{"compound": "BaPt2Ga2", "space_group": "#139", "system": "neutral vacancy on the Ga sublattice, 25-atom cell", "method": "r2SCAN meta-GGA", "mean outward shift of the defect site's first shell of neighbours [Å]": 0.171, "largest shift of a host atom [Å]": 0.186}
{"compound": "LaTa6Sn6", "space_group": "#191", "system": "neutral vacancy on the Sn sublattice (site 1 of 3), 26-atom cell", "method": "r2SCAN meta-GGA", "mean outward shift of the defect site's first shell of neighbours [Å]": 0.010, "largest shift of a host atom [Å]": 0.010}
{"compound": "Ti2CrCoPt2Al2", "space_group": "#115", "system": "neutral Co-on-Pt antisite defect (site 1 of 2), 32-atom cell", "method": "GGA-PBEsol", "remark": "doubtful", "mean outward shift of the defect site's first shell of neighbours [Å]": -0.074, "largest shift of a host atom [Å]": 0.091}
{"compound": "AgMnBr3", "space_group": "#12", "system": "neutral vacancy on the Ag sublattice, 30-atom cell", "method": "GGA-PBEsol", "mean outward shift of the defect site's first shell of neighbours [Å]": -0.131, "largest shift of a host atom [Å]": 1.430}
{"compound": "Ca2Ni3GaGe4", "space_group": "P-4m2", "system": "neutral Ni vacancy (4-fold site), 30-atom cell", "method": "r2SCAN meta-GGA", "mean outward shift of the defect site's first shell of neighbours [Å]": 0.129, "largest shift of a host atom [Å]": 0.176}
{"compound": "bismuth", "space_group": "#194", "system": "neutral vacancy, 32-atom cell", "method": "r2SCAN meta-GGA", "mean outward shift of the defect site's first shell of neighbours [Å]": -0.150, "largest shift of a host atom [Å]": 0.528}
{"compound": "Nb6InS8", "space_group": "#143", "system": "neutral vacancy on the S sublattice (site 2 of 4), 30-atom cell", "method": "r2SCAN meta-GGA", "mean outward shift of the defect site's first shell of neighbours [Å]": 0.011, "largest shift of a host atom [Å]": 0.088}
{"compound": "La4SnPTe2", "space_group": "#10", "system": "neutral Sn-on-La antisite defect (next to 1 P, 2 Sn and 3 Te), 32-atom cell", "method": "r2SCAN meta-GGA", "mean outward shift of the defect site's first shell of neighbours [Å]": 0.019, "largest shift of a host atom [Å]": 0.117}
{"compound": "Sc4AuSeS2", "space_group": "#10", "system": "neutral vacancy on the Se sublattice, 32-atom cell", "method": "r2SCAN meta-GGA", "mean outward shift of the defect site's first shell of neighbours [Å]": -0.036, "largest shift of a host atom [Å]": 0.214}
{"compound": "KLaFe2O6", "space_group": "P4/mmm", "system": "neutral K vacancy, 40-atom cell", "method": "r2SCAN meta-GGA", "mean outward shift of the defect site's first shell of neighbours [Å]": 0.013, "largest shift of a host atom [Å]": 0.033}
{"compound": "Mn2IrCo2PtGa2", "space_group": "#115", "system": "neutral Ga-on-Mn antisite defect, 32-atom cell", "method": "r2SCAN meta-GGA", "mean outward shift of the defect site's first shell of neighbours [Å]": -0.024, "largest shift of a host atom [Å]": 0.039}